Calculated properties

TiCuGa [P-6m2] was studied in DFT-r2SCAN, where its (ρλ)_max (worst transport axis) equals 21.2 ×10⁻¹⁶ Ω m². Within DFT-r2SCAN, tetragonal Cu$_{12}$Sr [I4/mmm] is found to have a (ρλ)_max (worst transport axis) of 16.1 ×10⁻¹⁶ Ω m². Within DFT-r2SCAN, rhombohedral Ag$_{15}$Mg$_2$Sr$_2$ [R$\bar{3}$m] is found to have a (ρλ)_max (worst transport axis) of 13.9 ×10⁻¹⁶ Ω m². Within DFT-r2SCAN, monoclinic ZnPtCa$_2$ [P2$_1$/m] is found to have a (ρλ)_max (worst transport axis) of 25.3 ×10⁻¹⁶ Ω m². Zr3InC2 [P63/mmc] was studied in DFT-r2SCAN, where its (ρλ)_max (worst transport axis) equals 69.6 ×10⁻¹⁶ Ω m². tetragonal BiSn$_4$In$_4$ [I4/mmm] was studied in DFT-r2SCAN, where its (ρλ)_max (worst transport axis) equals 10.7 ×10⁻¹⁶ Ω m². orthorhombic GaZnAuNb [Pmmm] was studied in DFT-r2SCAN, where its (ρλ)_max (worst transport axis) equals 20.8 ×10⁻¹⁶ Ω m². orthorhombic NiCu$_5$S$_4$ [Pmmn] was studied in DFT-r2SCAN, where its (ρλ)_max (worst transport axis) equals 36.0 ×10⁻¹⁶ Ω m². Within r2SCAN+rVV10, La3YBi2 [P-4m2] is found to have a (ρλ)_max (worst transport axis) of 62.9 ×10⁻¹⁶ Ω m² and a degree of transport spin polarisation of 7 %. Within DFT-r2SCAN, Ca3Ir4Ga7 [C2/m] is found to have a (ρλ)_max (worst transport axis) of 32.4 ×10⁻¹⁶ Ω m². tetragonal KCl$_2$F$_8$ [I422] was studied in DFT-r2SCAN, where its (ρλ)_max (worst transport axis) equals 338 ×10⁻¹⁶ Ω m² and its degree of transport spin polarisation equals -100 %. Ba5In2Ge [I4/mcm] was studied in DFT-r2SCAN, where its (ρλ)_max (worst transport axis) equals 131 ×10⁻¹⁶ Ω m² and its degree of transport spin polarisation equals 45 %. Within DFT-r2SCAN, VCrFe2 [Cmm2] is found to have a (ρλ)_max (worst transport axis) of 49.5 ×10⁻¹⁶ Ω m². Within DFT-r2SCAN, DyFe4Si2 [Pnnm] is found to have a (ρλ)_max (worst transport axis) of 22.3 ×10⁻¹⁶ Ω m² and a degree of transport spin polarisation of 67 %. Within DFT-r2SCAN, tetragonal InAu$_5$Ag$_4$ [P4/mmm] is found to have a (ρλ)_max (worst transport axis) of 10.6 ×10⁻¹⁶ Ω m². orthorhombic AlRh$_3$Sc$_2$ [Cmmm] was studied in DFT-r2SCAN, where its (ρλ)_max (worst transport axis) equals 48.5 ×10⁻¹⁶ Ω m². Cr3NiN [P21/m] was studied in DFT-r2SCAN, where its (ρλ)_max (worst transport axis) equals 52.7 ×10⁻¹⁶ Ω m². Within DFT-r2SCAN, rhombohedral Sn$_6$ScSr$_3$ [R$\bar{3}$c] is found to have a (ρλ)_max (worst transport axis) of 43.9 ×10⁻¹⁶ Ω m². SrRuO3 [I4/mcm] was studied in DFT-r2SCAN, where its (ρλ)_max (worst transport axis) equals 25.0 ×10⁻¹⁶ Ω m² and its degree of transport spin polarisation equals -96 %. orthorhombic Rh$_3$Ni$_3$Nb$_2$ [Pmmm] was studied in DFT-r2SCAN, where its (ρλ)_max (worst transport axis) equals 26.4 ×10⁻¹⁶ Ω m². Pd2Si [R-3m] was studied in DFT-r2SCAN, where its (ρλ)_max (worst transport axis) equals 14.5 ×10⁻¹⁶ Ω m². Within DFT-r2SCAN, hexagonal Rh$_6$NbZr [P6$_3$/mmc] is found to have a (ρλ)_max (worst transport axis) of 10.5 ×10⁻¹⁶ Ω m². RhZn2Ge [P63/mmc] was studied in DFT-r2SCAN, where its (ρλ)_max (worst transport axis) equals 67.6 ×10⁻¹⁶ Ω m². Within r2SCAN+rVV10, monoclinic La$_4$As$_3$Se [P2/c] is found to have a (ρλ)_max (worst transport axis) of 32.2 ×10⁻¹⁶ Ω m².